{"compound": "BaZrAs2O8", "space_group": "C2/m", "method": "r²SCAN+rVV10", "density [g cm⁻³]": 4.49, "signed distance to the hull of all other phases (positive above) [meV atom⁻¹]": 4, "energy of cohesion [eV per atom]": 5.52}
{"compound": "Ba2PtIrN2", "space_group": "Pmmm", "method": "DFT-r2SCAN", "intrinsic resistivity at 300 K [micro-ohm cm]": 5.2}